formula & space group & functional & remark & result \\
\hline
Zn$_2$GeSiN$_4$ & Pc & DFT (PBE) & - & cell volume V 178.2 Å³; number of formula units Z 2 \\
Ag4Cu5 & I4/mmm & EAM (force field) & doubtful: it relaxed to a cell whose proportions differ from the given one's by over 8% & cell volume (18 atoms) 262.3 Å³ \\